Simulation summary

crystal; symmetry; system; theory; remark; calculated band gap [eV]; observed
In₆N₃PAs₂; P3m1; P3m1 ordering, 17% unlike pairs; r²SCAN-L; -; 0.00; -
Cs2Te3; Cmc21; -; HSE06 hybrid DFT; -; 1.16; -
ordered Mg₀.₂Cd₀.₈O; I4/m; -; DD-RSH-CAM with spin-orbit coupling; -; 2.05; -
Pb₂Fe₂OS₂F₂; I4/mmm; (001) in-plane biaxial strain of -3%; HISS; doubtful; 2.22; -
Cs₂NaVClF₅; I4mm; spins antiparallel between neighbouring (001) planes; HSE06 hybrid DFT; -; 3.65; -
hexagonal Sm₂O₃; P3̄m1; -; HSE06 hybrid DFT; 4f levels left out; 5.42; Sm2O3 (cubic, Ia-3): band gap = 5.0 eV
ZnAl2O4 spinel; Fd-3m; -; r²SCANh; -; 5.79; -
ordered Cs₀.₅Rb₀.₅CdSb; P4mm; -; MGGAC; -; 0.26; -
C₁₅H₁₆O₂; P2₁; -; HSE06 hybrid DFT; -; 4.85; -
Y4PtSe2S; P2/m; -; HSE06 hybrid DFT; -; 0.00; -
Mg₂₇Cd₈SnTe₃₆; Pm; -; HSEsol; -; 2.36; -
CaNi₂(P₂O₇)₂; P1; -; HSE06 hybrid DFT; -; 1.11; -
Na2AgCdBr6; P1; -; r²SCAN+rVV10; -; 0.36; -
MoGa₆; Fm3̄m; -; HSE06 hybrid DFT; -; 0.00; -
TaMo₂B₂; P4/mbm; (001) in-plane biaxial strain of +1.6%; HSE06 hybrid DFT; -; 0.00; -
Y₄Te₃; R3̄m; -; HSEsol; -; 0.00; -